Computed values

When CaC2-type YbC₂ is calculated with DFT (r2SCAN), the wavelength (dip in reflectance) is 400 nm and the reflectance (dip in reflectance) is 11 %.